Computed values

KIF2 in R-3m, #166
functional: SevenNet-0 (machine-learned potential)
volume of the unit cell (hexagonal axes, Z = 3): 291.6 Å³

Sn2GeSiO8 in Pmmm, #47
functional: DFT-PBE
volume of the unit cell (12 atoms): 130.0 Å³
volume per atom: 10.84 Å³

TiW2 in P-3m1
functional: MACE-MPA-0 (machine-learned potential)
volume of the unit cell (3 atoms): 48.27 Å³

Sr4Sb2O in I4mm
functional: r2SCAN+rVV10
volume of the unit cell (Z = 2): 423.5 Å³